Calculated properties

With PBEsol, we obtain for the (100) surface of TiNiGeSi (space group Pmn21) (5.8 Å film) a mean density of states in a window of roughly ±0.2 eV centred on EF of 0.775 states/eV per atom.
Calculations on Ca₂LaSn (space group P4/mmm, no. 123) with r2SCAN yield a L* of 75, an a* value of -4, a CIELAB b* of 2 and a C*ab of 4.
With r2SCAN, we obtain for B19 NbPt an average partial charge on niobium by Bader partitioning of 1.20 e and an average partial charge on platinum by Bader partitioning of -1.20 e.
Calculations on Sc₆CuSb₂ (space group P6̄2m, no. 189) with r2SCAN yield a Cu atomic magnetic moment μ(Cu) of 0.10 μ_B and a Sb atomic magnetic moment μ(Sb) of -0.04 μ_B.
With r2SCAN, we obtain for HfZrPd₃ (space group C2/m, no. 12) a Re(ε) at 633 nm of 2.6 and an imaginary part of the relative permittivity at 633 nm of 12.
Calculations on the β-Ga₂O₃ (100)–VIr interface with r²SCAN with HSE06 band edges (remark: this method failed its lab check) yield a φBn of 0.39 eV and a φBp of 3.80 eV.
With r²SCAN with HSE06 band edges, we obtain for O vacancy in SrCuSbOSe2 (space group P21/m) (in the growth that favours it most) (remark: further charges may be stable) a defect formation energy of the 0 charge state for EF at the valence band edge of 1.48 eV.
With r²SCAN+rVV10, we obtain for the tetragonal CuInSe₂ (103)/tetragonal AgGaSe₂ (103) interface, fit 2 a reversible work per unit area to separate the interface into two free surfaces of 1.31 J/m^2, a shortest interatomic distance across the interface of 2.43 angstrom and an interface dipole barrier of -0.52 eV.
With r²SCAN with HSE06 band edges, we obtain for substitutional La on the Sr site (LaSr) in Sr₃BN₃ (space group P4/mmm, no. 123) (1a site, fractional coordinates 0, 0, 0, growth limit where the defect forms most readily) (remark: further charges may be stable) a defect formation energy with EF halfway between the VBM and CBM of -0.32 eV.
Calculations on LaZn₁₀Al₂ (space group Fmmm, no. 69) with r2SCAN yield a second-order elastic constant C44 of 76.8 GPa, a second-order elastic constant C55 of 51.7 GPa and a second-order elastic constant C66 of 61.2 GPa.
Calculations on ScZr₂P (space group Cmcm, no. 63) with r2SCAN yield a ΔEf of -0.89 eV atom⁻¹.
With r2SCAN, we obtain for Y₄Pd₃Sn (space group Pmm2, no. 25) a calculated Eg (with SOC) of 0.00 eV.
Calculations on Sr₃PdPt₈ (space group R3̄m, no. 166) with r2SCAN yield a Re(ε) at 633 nm of -8.2 and an imaginary part of the relative permittivity at 633 nm of 23.
With PBEsol, we obtain for YGa2 (space group P6/mmm) a net magnetic moment μ of 0.00 μ_B/atom.
With r2SCAN, we obtain for hafnium indium carbide (space group R3̄m, no. 166) a shear modulus of 93.9 GPa, an elastic modulus (E) of 229 GPa, a Poisson ratio of 0.22, a theoretical density of 11.4 g/cm3, a bulk modulus of elasticity of 136 GPa and a universal elastic anisotropy index of 0.46. Measurements on Hf2InC (P63/mmc) find a density of 11.57 g/cm³ (theoretical density from lattice parameters).
Calculations on Cs3RbMn2Cl9 (space group P-3m1) with r²SCAN+U+rVV10 yield a ΔEf of -1.92 eV atom⁻¹.